Computed values

r2SCAN+rVV10 predicts that Nb₂Rb₃AsSe₁₁ [Cc] has an electron band mass of 1.60 mₑ.
HSE predicts that AlBe₃AgO₅ [R3̄m] has a calculated band gap of 3.17 eV.
r²SCAN predicts that SnNiCa [C2/m] has a worst-axis resistivity scaling figure of merit ρ_0 × λ of 27.7 ×10⁻¹⁶ Ω m².
r²SCAN gives Y3GeOS [P21/m] a CIE 1976 lightness of 65, a CIELAB a* of -2, a colour coordinate b* of 2 and a chroma C* of 3.
r2SCAN+rVV10 predicts that PaYLiSe₄ [Imma] has an average QTAIM atomic volume of Li of 4.3 Å^3, an average QTAIM atomic volume of Y of 15.1 Å^3, an average QTAIM atomic volume of Pa of 21.3 Å^3 and an average QTAIM atomic volume of Se of 39.6 Å^3.
r²SCAN gives AlOsSc₂ [P4/mmm] a TDDFT absorption depth at 30.4 nm of 9.1 nm, a TDDFT absorption depth at 58.4 nm of 20.8 nm, a TDDFT reflectance at 30.4 nm of 2.62 % and a TDDFT reflectance at 58.4 nm of 4.2 %.
DD-RSH-CAM gives the Se vacancy in Al₂Se₃ [Cc] (position 4a, x/a = 0.14, y/b = 0.42, z/c = 0.36) a (+2/0) level relative to the valence band maximum of 1.09 eV, a (+2/0) level's depth below the conduction band minimum of 2.38 eV, a (0/-2) level relative to the valence band maximum of 3.04 eV and a (0/-2) level's depth below the conduction band minimum of 0.43 eV.
rMS-RPBEl gives Y₂SeO₆ [I4̄2m] (constrained to the Y₂SO₆ lattice) (remark: doubtful) a hole conductivity effective mass (directional harmonic mean) of 1.913 mₑ.